First-principles data

At the HSE06+BSE level, BiGeIO₂ in I4mm shows a median energy of optical excitations of 4.856 eV.

According to PBEsol, HgS₇Zn₆ in R3m has a median energy of optical excitations of 5.870 eV.

At the r2SCAN0 level, Sc2SiGeO7 in Imma shows a median energy of optical excitations of 12.23 eV.

At the r²SCAN level, Sr2SH2 in I4/mmm shows a median energy of optical excitations of 6.688 eV.